We ran r²SCAN on monoclinic SnGe$_7$C$_4$ (C2, monoclinic) and found that its avg. distance from Ge to its 2 NNs is 2.113 Å and its avg. distance from Sn to its 2 NNs is 2.265 Å.